First-principles data

* tetragonal intermetallic YbNiBi2 in P4/nmm, tetragonal: PBEsol unit cell volume (8 atoms) 185.4 Å³
* rhombohedral KZrS2 (potassium zirconium sulfide) in R-3m, rhombohedral: LDA unit cell volume (hexagonal axes, 12 atoms) 253.0 Å³
* AsO2 in Pmna: rev-vdW-DF2 unit cell volume 165.5 Å³, number of formula units Z 4
* cubic MnFeRhGe (manganese iron rhodium germanide) in F-43m, cubic: PET-OMat-S (machine-learned potential) unit cell volume (Z = 4) 204.8 Å³
* tetragonal AgBi2O2I3 in I4/mmm, tetragonal: r2SCAN+rVV10 unit cell volume 409.3 Å³, number of formula units Z 2, volume per atom 25.58 Å³
* LaPtSb in F-43m: r2SCAN unit cell volume (12 atoms) 319.9 Å³
* RuCo8 in I4/mmm: PBEsol unit cell volume 192.8 Å³, number of formula units Z 2
* cubic Ba2AlBiO6 (barium aluminum bismuth oxide) in Fm-3m, cubic: r2SCAN+rVV10 unit cell volume (Z = 4) 531.5 Å³, volume per atom 13.29 Å³
* eta2-AlCu in C2/m: PET-OMat-S (machine-learned potential) unit cell volume (Z = 10) 279.4 Å³
* Hf2NbN3 in P-3m1: PBEsol unit cell volume (6 atoms) 66.66 Å³, volume per atom 11.11 Å³
* tetragonal HfTiGe2SbTe in P4/nmm, tetragonal: r2SCAN+rVV10 unit cell volume (Z = 2) 238.2 Å³
* tetragonal AsGaO2S in P4mm, tetragonal: r2SCAN unit cell volume (5 atoms) 71.30 Å³